According to DFT-PBEsol, a substitutional As impurity at the Sn site (As_Sn) in L12 Ni3Sn (substituted fraction x = 1/8) has an energy of substitution of 0.1 eV. According to DFT-HSE06, Nb substituting for Hf in Hf4InSn (P4/mcc) (1 in 16) (remark: doubtful: it includes the strain energy of another functional's geometry) has an energy of substitution of 0.4 eV. According to HSE06+D3(BJ), S substituting for Te (site 2 of 5) in TiPt4Se5Te5 (P3m1) (1 in 15) has an energy of substitution of -0.1 eV. At the DFT-PBEsol level, Zn substituting for Al (9-fold site) in LaIrAl6 (P4/mmm) (1 in 24) shows an energy of substitution of 0.6 eV. According to WC, a substitutional Re impurity at the Mn site (Re_Mn) in V3CrMn (C2/c) (substituted fraction x = 1/6) (remark: doubtful: it includes the strain energy of another functional's geometry) has an energy of substitution of -0.1 eV. At the DFT-HSE06 level, a substitutional O impurity at the C site (O_C) in Si5C (Cmc21) (substituted fraction x = 1/6) (remark: doubtful: it includes the strain energy of another functional's geometry) shows an energy of substitution of -3.2 eV. At the DFT-PBEsol level, a substitutional Si impurity at the In site (Si_In) in hexagonal Ni3In (substituted fraction x = 1/6) shows an energy of substitution of -1.3 eV. At the DFT-PBEsol level, P substituting for S (next to 2 Cd and 2 Mg) in Mg3Cd3S2Te4 (P1) (1 in 6) shows an energy of substitution of 2.4 eV. At the r2SCAN+D3(BJ)-ATM level, a substitutional Ga impurity at the Al site (Ga_Al) in delafossite copper aluminum oxide (R-3m) (substituted fraction x = 1/7) (remark: doubtful: it includes the strain energy of another functional's geometry) shows an energy of substitution of 3.2 eV. According to DFT-r2SCAN, Mn substituting for Sn in rock-salt SnSe (Fm-3m) (1 in 16) (remark: doubtful) has an energy of substitution of -0.6 eV. According to DFT-HSE06, a substitutional Br impurity at the O site (Br_O) (next to 2 Ga and 1 Ta) in wolframite-type gallium tantalate (P2/c) (substituted fraction x = 1/16) (remark: doubtful: it includes the strain energy of another functional's geometry) has an energy of substitution of 6.7 eV. According to DFT-r2SCAN, a substitutional P impurity at the Se site (P_Se) in ordered MoSe0.5Te1.5 (P2/m) (substituted fraction x = 1/4) (remark: doubtful: it includes the strain energy of another functional's geometry) has an energy of substitution of 1.1 eV. According to r2SCAN+SOC, a substitutional Ga impurity at the Al site (Ga_Al) (site 2 of 4) in Hf3NbAl8 (Cm) (substituted fraction x = 1/24) (remark: doubtful: it includes the strain energy of another functional's geometry) has an energy of substitution of 0.0 eV. According to DFT-HSE06, Se substituting for As (site 3 of 4) in InAl2As2Sb (P3m1) (1 in 12) (remark: doubtful: it includes the strain energy of another functional's geometry) has an energy of substitution of 0.5 eV. At the DFT-r2SCAN level, Sn substituting for Al in Pt3Al (P4/mbm) (1 in 8) shows an energy of substitution of 1.7 eV. At the DFT-HSE06 level, P substituting for Si (site 1 of 9) in SnGe6Si9 (Pm) (1 in 18) (remark: doubtful: it includes the strain energy of another functional's geometry) shows an energy of substitution of 0.5 eV. At the r2SCAN+rVV10 level, Cd substituting for Tl (next to 2 At and 4 Br) in Tl4Br3At (Cmmm) (1 in 16) (remark: doubtful: it includes the strain energy of another functional's geometry) shows an energy of substitution of 1.3 eV. At the PET-OMat-S (machine-learned potential) level, a substitutional Ag impurity at the Pt site (Ag_Pt) in A15 Ti3Pt (substituted fraction x = 1/8) shows an energy of substitution of 2.8 eV. According to PET-OMAD-S (machine-learned potential), a substitutional Ga impurity at the Sn site (Ga_Sn) (site 2 of 3) in La2Ni3IrSn4 (C222) (substituted fraction x = 1/12) has an energy of substitution of 0.1 eV. At the DFT-HSE06 level, a substitutional Ta impurity at the Sc site (Ta_Sc) in ScNi2Cu4 (I4/mmm) (substituted fraction x = 1/4) (remark: doubtful: it includes the strain energy of another functional's geometry) shows an energy of substitution of 2.2 eV. At the optPBE-vdW level, a substitutional Cl impurity at the As site (Cl_As) in chalcopyrite cadmium silicon arsenide (substituted fraction x = 1/16) (remark: doubtful: it includes the strain energy of another functional's geometry) shows an energy of substitution of 0.0 eV. At the r2SCAN+D3(BJ) level, a substitutional Zr impurity at the Nb site (Zr_Nb) (site 2 of 5) in TiNb5Al2C4 (P3m1) (substituted fraction x = 1/20) shows an energy of substitution of -0.2 eV. At the DFT-r2SCAN level, a substitutional Ta impurity at the Ti site (Ta_Ti) in TiMn2Ge (Fm-3m) (substituted fraction x = 1/8) (remark: doubtful) shows an energy of substitution of 0.7 eV. At the DFT-r2SCAN level, S substituting for Cl (site 1 of 2) in Zr6NiCl15 (Im-3m) (1 in 30) shows an energy of substitution of 0.8 eV. According to r2SCAN+D3(BJ), a substitutional Si impurity at the Ge site (Si_Ge) in copper germanium sulfide (Cmc21) (substituted fraction x = 1/6) (remark: doubtful: it includes the strain energy of another functional's geometry) has an energy of substitution of -0.9 eV. According to r2SCAN+SOC, a substitutional Sb impurity at the Ge site (Sb_Ge) (site 1 of 4) in Ge4Si5C3 (P3m1) (substituted fraction x = 1/12) (remark: doubtful: it includes the strain energy of another functional's geometry) has an energy of substitution of 0.8 eV. At the HSE06+D3(BJ) level, a substitutional Pb impurity at the Bi site (Pb_Bi) in Bi2Sb2SeTe5 (C2/m) (substituted fraction x = 1/6) (remark: doubtful: it includes the strain energy of another functional's geometry) shows an energy of substitution of 0.2 eV. According to DFT-r2SCAN, a substitutional S impurity at the P site (S_P) in Sr2PAt (R-3m) (substituted fraction x = 1/7) (remark: doubtful) has an energy of substitution of -1.0 eV. At the HSE06+D3(BJ) level, Al substituting for In (site 1 of 4) in In4Te2SeS (R3m) (1 in 16) (remark: doubtful: it includes the strain energy of another functional's geometry) shows an energy of substitution of -0.2 eV. According to rMS-RPBEl, a substitutional In impurity at the Zn site (In_Zn) in stannite copper zinc silicon selenide (substituted fraction x = 1/4) has an energy of substitution of 1.2 eV. At the DFT-r2SCAN level, a substitutional Cd impurity at the Ga site (Cd_Ga) in Y3GaO (Cmcm) (substituted fraction x = 1/6) shows an energy of substitution of 0.9 eV. According to PET-MAD-S 1.6 (machine-learned potential), a substitutional Ga impurity at the Al site (Ga_Al) (3-fold site) in LaRhAl5 (P4/mmm) (substituted fraction x = 1/20) has an energy of substitution of 0.0 eV.